HSE06 + SOC predicts that silver zinc gallium telluride (AgZnGaTe$_3$) in Cm, no. 8 has a S$_{undoped}$(600 K) of -326 μV/K and a S$_{undoped}$(900 K) of -222 μV/K.
r2SCAN + SOC gives barium magnesium bismuth antimonide (Ba$_2$MgBiSb) in Cmc2$_1$, no. 36 (remark: The undoped crystal's own electrons and holes change the coefficient by 10 μV/K or more up to 10¹⁸ per cm³ at 900 K, and the second set's often at heavier doping and lower temperature too. Those values hang on the gap, and on giving electrons and holes the same relaxation time. r2SCAN usually makes a gap too narrow. HSE06 gives these bands a gap of 0.82 eV) an intrinsic a-axis thermopower at 600 K of -239 μV/K, an intrinsic a-axis thermopower at 900 K of -210 μV/K, an intrinsic Seebeck coefficient along the b axis at 600 K of 272 μV/K, an intrinsic Seebeck coefficient along the b axis at 900 K of 220 μV/K, an undoped c-axis Seebeck coefficient at 600 K of -108 μV/K and an undoped c-axis Seebeck coefficient at 900 K of -75 μV/K.
r2SCAN + SOC predicts that copper mercury aluminum selenide (CuHg$_2$AlSe$_4$) in I$\bar{4}$, no. 82 (remark: The undoped crystal's own electrons and holes change the coefficient by 10 μV/K or more up to 10¹⁸ per cm³ at 300 K, up to 10¹⁹ at 600 K and up to 10²⁰ at 900 K, and the second set's often at heavier doping and lower temperature too. Those values, of which some even have their sign reversed, hang on the gap, and on giving electrons and holes the same relaxation time. r2SCAN usually makes a gap too narrow. HSE06 gives these bands a gap of 0.82 eV) has an intrinsic a-axis thermopower at 300 K of -196 μV/K, an intrinsic a-axis thermopower at 600 K of -114 μV/K, an intrinsic a-axis thermopower at 900 K of -91 μV/K, an undoped c-axis Seebeck coefficient at 300 K of -192 μV/K, an undoped c-axis Seebeck coefficient at 600 K of -110 μV/K and an undoped c-axis Seebeck coefficient at 900 K of -87 μV/K.
r2SCAN + SOC predicts that NbSiAs in P4/nmm, no. 129 (remark: The undoped crystal's own electrons and holes change the coefficient by 10 μV/K or more up to 10²¹ per cm³ at 300 K, up to 10²¹ at 600 K and up to 10²¹ at 900 K, and the second set's often at heavier doping and lower temperature too. Those values, of which some even have their sign reversed, hang on the overlap, and on giving electrons and holes the same relaxation time. r2SCAN can close a real gap. HSE06 gives these bands no gap) has a S$_{undoped}$(300 K) of 4 μV/K, a S$_{undoped}$(600 K) of -6 μV/K and a S$_{undoped}$(900 K) of -10 μV/K.
HSE06 + SOC predicts that Ca3Al2Si2 in Immm has an undoped c-axis Seebeck coefficient at 600 K of -13 μV/K and an undoped c-axis Seebeck coefficient at 900 K of -27 μV/K.
r2SCAN + SOC predicts that tantalum platinum sulfide (Ta$_2$Pt$_3$S$_8$) in Pbam, no. 55 (remark: The undoped crystal's own electrons and holes change the coefficient by 10 μV/K or more up to 10¹⁸ per cm³ at 600 K and up to 10¹⁹ at 900 K, and the second set's often at heavier doping and lower temperature too. Those values, of which some even have their sign reversed, hang on the gap, and on giving electrons and holes the same relaxation time. r2SCAN usually makes a gap too narrow) has a S$_{undoped}$(600 K) of -360 μV/K and a S$_{undoped}$(900 K) of -315 μV/K.
r2SCAN + SOC predicts that ordered Na$_{0.5}$Li$_{2.5}$Sn$_2$ in R3m, no. 160 (remark: The undoped crystal's own electrons and holes change the coefficient by 10 μV/K or more up to 10²¹ per cm³ at 300 K, up to 10²¹ at 600 K and up to 10²¹ at 900 K, and the second set's often at heavier doping and lower temperature too. Those values, of which some even have their sign reversed, hang on the overlap, and on giving electrons and holes the same relaxation time. r2SCAN can close a real gap. HSE06 gives these bands no gap) has an intrinsic a-axis thermopower at 300 K of -13 μV/K, an intrinsic a-axis thermopower at 600 K of -25 μV/K, an intrinsic a-axis thermopower at 900 K of -33 μV/K, an undoped c-axis Seebeck coefficient at 300 K of -6 μV/K and an undoped c-axis Seebeck coefficient at 600 K of -5 μV/K.
r2SCAN + SOC gives KZnAs in P63/mmc (remark: The undoped crystal's own electrons and holes change the coefficient by 10 μV/K or more up to 10¹⁸ per cm³ at 900 K, and the second set's often at heavier doping and lower temperature too. Those values hang on the gap, and on giving electrons and holes the same relaxation time. r2SCAN usually makes a gap too narrow. HSE06 gives these bands a gap of 1.15 eV) a S$_{undoped}$(600 K) of -399 μV/K and a S$_{undoped}$(900 K) of -278 μV/K.
HSE06 + SOC gives intermetallic SrRh$_2$Ga$_2$ in Fddd, no. 70 an intrinsic a-axis thermopower at 300 K of -32 μV/K, an intrinsic a-axis thermopower at 600 K of 87 μV/K, an intrinsic a-axis thermopower at 900 K of 78 μV/K, an intrinsic Seebeck coefficient along the b axis at 300 K of -82 μV/K, an intrinsic Seebeck coefficient along the b axis at 600 K of -41 μV/K and an intrinsic Seebeck coefficient along the b axis at 900 K of -5 μV/K.
HSE06 + SOC predicts that lanthanum titanium germanide (LaTiGe$_3$) in P6$_3$/mmc, no. 194 has an intrinsic a-axis thermopower at 300 K of -17 μV/K, an intrinsic a-axis thermopower at 600 K of -22 μV/K, an intrinsic a-axis thermopower at 900 K of -25 μV/K, an undoped c-axis Seebeck coefficient at 300 K of 2 μV/K, an undoped c-axis Seebeck coefficient at 600 K of 2 μV/K and an undoped c-axis Seebeck coefficient at 900 K of 0 μV/K.
r2SCAN + SOC predicts that ordered GaSb$_{0.75}$As$_{0.25}$ in P$\bar{4}$3m, no. 215 (remark: The undoped crystal's own electrons and holes change the coefficient by 10 μV/K or more up to 10¹⁹ per cm³ at 300 K, up to 10¹⁹ at 600 K and up to 10²⁰ at 900 K, and the second set's often at heavier doping and lower temperature too. Those values, of which some even have their sign reversed, hang on the overlap, and on giving electrons and holes the same relaxation time. r2SCAN can close a real gap. HSE06 gives these bands a gap of 0.27 eV) has a S$_{undoped}$(300 K) of -4 μV/K, a S$_{undoped}$(600 K) of -7 μV/K and a S$_{undoped}$(900 K) of -8 μV/K.
HSE06 + SOC predicts that ordered Cd$_{0.5}$Zn$_{0.5}$Te in Cm, no. 8 has a S$_{undoped}$(900 K) of -610 μV/K.
HSE06 + SOC predicts that strontium platinum phosphide (SrPt$_4$P$_6$) in C2/c, no. 15 has a S$_{undoped}$(600 K) of -178 μV/K and a S$_{undoped}$(900 K) of -143 μV/K.
HSE06 + SOC gives zinc-blende CdSe a S$_{undoped}$(900 K) of -558 μV/K.
r2SCAN + SOC predicts that zinc tin phosphide (ZnSnP$_2$) in P$\bar{4}$m2, no. 115 (remark: The undoped crystal's own electrons and holes change the coefficient by 10 μV/K or more up to 10¹⁸ per cm³ at 900 K, and the second set's often at heavier doping and lower temperature too. Those values hang on the gap, and on giving electrons and holes the same relaxation time. r2SCAN usually makes a gap too narrow. HSE06 gives these bands a gap of 1.27 eV) has an intrinsic a-axis thermopower at 600 K of -320 μV/K, an intrinsic a-axis thermopower at 900 K of -211 μV/K, an undoped c-axis Seebeck coefficient at 600 K of -244 μV/K and an undoped c-axis Seebeck coefficient at 900 K of -126 μV/K.
r2SCAN + SOC gives Ag$_3$SO$_4$F in P$\bar{4}$3m, no. 215 (remark: The undoped crystal's own electrons and holes change the coefficient by 10 μV/K or more up to 10¹⁸ per cm³ at 900 K, and the second set's often at heavier doping and lower temperature too. Those values hang on the gap, and on giving electrons and holes the same relaxation time. r2SCAN usually makes a gap too narrow. HSE06 gives these bands a gap of 2.55 eV) a S$_{undoped}$(900 K) of -493 μV/K.
HSE06 + SOC predicts that yttrium rhodium telluride (YRhTe) in F$\bar{4}$3m, no. 216 has a S$_{undoped}$(600 K) of 148 μV/K and a S$_{undoped}$(900 K) of 74 μV/K.
HSE06 + SOC predicts that ZnInGeAs3 in Cm has a S$_{undoped}$(300 K) of -274 μV/K, a S$_{undoped}$(600 K) of -160 μV/K and a S$_{undoped}$(900 K) of -125 μV/K.
r2SCAN + SOC gives magnesium scandium niobium nitride (Mg$_2$ScNbN$_4$) in P2/m, no. 10 (remark: The undoped crystal's own electrons and holes change the coefficient by 10 μV/K or more up to 10¹⁸ per cm³ at 600 K and up to 10¹⁹ at 900 K, and the second set's often at heavier doping and lower temperature too. Those values, of which some even have their sign reversed, hang on the gap, and on giving electrons and holes the same relaxation time. r2SCAN usually makes a gap too narrow. HSE06 gives these bands a gap of 1.08 eV) an undoped Seebeck coefficient along the best-conducting direction at 300 K of -257 μV/K, an undoped Seebeck coefficient along the best-conducting direction at 600 K of -231 μV/K, an undoped Seebeck coefficient along the best-conducting direction at 900 K of -192 μV/K, a thermoelectric power of the undoped crystal along its second-best conducting axis at 300 K of -334 μV/K, a thermoelectric power of the undoped crystal along its second-best conducting axis at 600 K of -213 μV/K and a thermoelectric power of the undoped crystal along its second-best conducting axis at 900 K of -149 μV/K.
r2SCAN + SOC gives CaAl2C2 in P-3m1 (remark: The undoped crystal's own electrons and holes change the coefficient by 10 μV/K or more up to 10¹⁸ per cm³ at 900 K, and the second set's often at heavier doping and lower temperature too. Those values hang on the gap, and on giving electrons and holes the same relaxation time. r2SCAN usually makes a gap too narrow. HSE06 gives these bands a gap of 1.59 eV) a S$_{undoped}$(600 K) of -379 μV/K and a S$_{undoped}$(900 K) of -283 μV/K.
HSE06 + SOC predicts that In$_2$AgSbTe$_2$ in Cmc2$_1$, no. 36 has an undoped c-axis Seebeck coefficient at 300 K of -240 μV/K, an undoped c-axis Seebeck coefficient at 600 K of -144 μV/K and an undoped c-axis Seebeck coefficient at 900 K of -102 μV/K.
r2SCAN + SOC gives CaZn2P2 in P-3m1 (remark: The undoped crystal's own electrons and holes change the coefficient by 10 μV/K or more up to 10¹⁸ per cm³ at 900 K, and the second set's often at heavier doping and lower temperature too. Those values hang on the gap, and on giving electrons and holes the same relaxation time. r2SCAN usually makes a gap too narrow. HSE06 gives these bands a gap of 1.51 eV) a S$_{undoped}$(600 K) of -148 μV/K and a S$_{undoped}$(900 K) of -114 μV/K.
HSE06 + SOC gives silver cadmium aluminum oxide (AgCd$_2$AlO$_4$) in I$\bar{4}$2m, no. 121 an intrinsic a-axis thermopower at 900 K of -507 μV/K and an undoped c-axis Seebeck coefficient at 900 K of -744 μV/K.
r2SCAN + SOC gives AlInCu$_2$Se$_2$S$_2$ in C2, no. 5 (remark: The undoped crystal's own electrons and holes change the coefficient by 10 μV/K or more up to 10¹⁸ per cm³ at 900 K, and the second set's often at heavier doping and lower temperature too. Those values hang on the gap, and on giving electrons and holes the same relaxation time. r2SCAN usually makes a gap too narrow. HSE06 gives these bands a gap of 1.71 eV) a S$_{undoped}$(600 K) of -580 μV/K and a S$_{undoped}$(900 K) of -387 μV/K.